Simulation summary

According to r2SCAN meta-GGA, β-Ta (space group P42/mnm) has a NN Ta–Ta separation of 2.64 Å.
At the r2SCAN meta-GGA level, DyHfF7 (space group #4) shows a Hf–F nearest-neighbor distance of 1.99 Å and a Dy–F nearest-neighbor distance of 2.17 Å.
At the r2SCAN+rVV10 level, HgU2I6 (space group #162) shows a U–I nearest-neighbor distance of 3.14 Å and a Hg–I nearest-neighbor distance of 3.63 Å.
According to r2SCAN meta-GGA, Ca5AuIn4 (space group #123) has a Ca–Au nearest-neighbor distance of 3.17 Å and a Ca–In nearest-neighbor distance of 3.30 Å.
According to r2SCAN meta-GGA, MgPdPt4Sb (space group #123) has a Pt–Sb nearest-neighbor distance of 2.68 Å, a Mg–Pt nearest-neighbor distance of 2.79 Å and a Pd–Pt nearest-neighbor distance of 2.79 Å.
At the r2SCAN+U level, LiMn(PO4)(OH) (space group P-1) shows a H–O nearest-neighbor distance of 0.99 Å, a P–O nearest-neighbor distance of 1.52 Å, a Mn–O nearest-neighbor distance of 1.89 Å and a Li–O nearest-neighbor distance of 1.97 Å.
According to r2SCAN meta-GGA, NiPd2Sb4 (space group C2/m) has a Ni–Sb nearest-neighbor distance of 2.60 Å and a Pd–Sb nearest-neighbor distance of 2.66 Å.
At the r2SCAN+rVV10 level, TlPbDyCl6 (space group #163) shows a Dy–Cl nearest-neighbor distance of 2.64 Å, a Pb–Cl nearest-neighbor distance of 2.88 Å and a Tl–Cl nearest-neighbor distance of 3.16 Å.
At the r2SCAN meta-GGA level, Pd4AgAl5 (space group #123) shows a Pd–Al nearest-neighbor distance of 2.61 Å and an Ag–Al nearest-neighbor distance of 2.77 Å.
According to r2SCAN+rVV10, Rb2LiAmCl6 (space group #225) has a Li–Cl nearest-neighbor distance of 2.51 Å, an Am–Cl nearest-neighbor distance of 2.68 Å and a Rb–Cl nearest-neighbor distance of 3.67 Å.
At the r2SCAN+U level, Fe7Ti3O15 (space group Cc) shows a Ti–O nearest-neighbor distance of 1.82 Å and a Fe–O nearest-neighbor distance of 1.93 Å.
At the r2SCAN meta-GGA level, FePt6Cu (space group #225) shows a Fe–Pt nearest-neighbor distance of 2.74 Å and a Pt–Cu nearest-neighbor distance of 2.74 Å.
At the r2SCAN meta-GGA level, Y3Pt2Ga4 (space group #12) shows a Pt–Ga nearest-neighbor distance of 2.56 Å, an Y–Pt nearest-neighbor distance of 2.93 Å and an Y–Ga nearest-neighbor distance of 2.95 Å.
According to r2SCAN+rVV10, LuHBr (space group #166) has a Lu–H nearest-neighbor distance of 2.11 Å and a Lu–Br nearest-neighbor distance of 2.81 Å.
At the r2SCAN+rVV10 level, Ba2PdAgSb2 (space group #187) shows an Ag–Sb nearest-neighbor distance of 2.71 Å, a Pd–Sb nearest-neighbor distance of 2.71 Å and a Ba–Sb nearest-neighbor distance of 3.58 Å.
At the r2SCAN meta-GGA level, La2TiIr4Ge3 (space group #115) shows an Ir–Ge nearest-neighbor distance of 2.49 Å, a Ti–Ir nearest-neighbor distance of 2.56 Å and a La–Ir nearest-neighbor distance of 3.21 Å.
According to r2SCAN+U, Rb2NpBr6 (space group #128) has a Np–Br nearest-neighbor distance of 2.76 Å and a Rb–Br nearest-neighbor distance of 3.58 Å.
According to r2SCAN meta-GGA, MgPd2Pt (space group #225) has a Mg–Pd nearest-neighbor distance of 2.72 Å and a Pd–Pt nearest-neighbor distance of 2.72 Å.
According to r2SCAN+rVV10, Na3SnCl6 (space group #146) has a Sn–Cl nearest-neighbor distance of 2.63 Å and a Na–Cl nearest-neighbor distance of 2.73 Å.
According to r2SCAN meta-GGA, SrCu2Si (space group #63) has a Cu–Si nearest-neighbor distance of 2.41 Å and a Sr–Cu nearest-neighbor distance of 3.17 Å.
According to r2SCAN meta-GGA, Ca2Au4Zn5 (space group #69) has an Au–Zn nearest-neighbor distance of 2.60 Å, a NN Zn–Zn separation of 2.68 Å and a Ca–Au nearest-neighbor distance of 3.09 Å.
According to r2SCAN meta-GGA, Ca2NiIr3Ga4 (space group #115) has an Ir–Ga nearest-neighbor distance of 2.44 Å, a Ni–Ga nearest-neighbor distance of 2.44 Å and a Ca–Ir nearest-neighbor distance of 3.16 Å.
At the r2SCAN meta-GGA level, Sc2Co2Ga3 (space group #12) shows a Co–Ga nearest-neighbor distance of 2.40 Å and a Sc–Co nearest-neighbor distance of 2.65 Å.
According to r2SCAN meta-GGA, W2RuB2 (space group #128) has a NN B–B separation of 1.87 Å, a W–B nearest-neighbor distance of 2.30 Å and a Ru–B nearest-neighbor distance of 2.38 Å.